First-principles data

formula	symmetry	theory	permittivity at 633 nm (ε1)	permittivity at 633 nm (ε2)
La6Ir3Au2	C2/m	r2SCAN	-5.5	12
LaNi2Al9	P6/mmm	r2SCAN	-6.8	31
eta-Ti4Ni2N	-	r2SCAN	7.4	17
Y5HfAs6	C2/m	r2SCAN	11	9.7
Pd9Au2In	P4/mmm	r2SCAN	-11	17
IrIn3F	Cmmm	r2SCAN+rVV10	1.3	1.2
SrMg2Au2	P4/mmm	r2SCAN	-16	7.9
NbIr3Al2	P4/mmm	r2SCAN	9.6	20
ordered Nb3In0.5Al0.5	Pm-3	r2SCAN	-2.9	26
WCo2Ni	P4/mmm	r2SCAN	3.3	48
Pd6As2Se	C2/m	r2SCAN	-5.4	19
CaPtSn3	I4mm	r2SCAN	1.3	25
ScHf4N4	I4/m	r2SCAN	-7.9	23
Sr2Pd3GaGe4	P-4m2	r2SCAN	-7.6	15
Ca2MgSn8	P4/mmm	r2SCAN	-26	21
NiCoTe4	C2/m	r2SCAN+rVV10	-3.5	21
Nd2Pd3Ge5	Ibam	r2SCAN	-1.2	19
Y3Rh8Pt	R-3m	r2SCAN	-12	26
MgPd9Cu2	P4/mmm	r2SCAN	-13	18
CuRhSe4	C2/m	r2SCAN	-5.1	25
Pd7CuAg4	P-3m1	r2SCAN	-9.1	16
Mg4Ag	R-3m	r2SCAN	-27	8.0
Sr2Au4AlSn3	P-4m2	r2SCAN	-2.3	18
MgPt12In3	P4/mmm	r2SCAN	3.2	40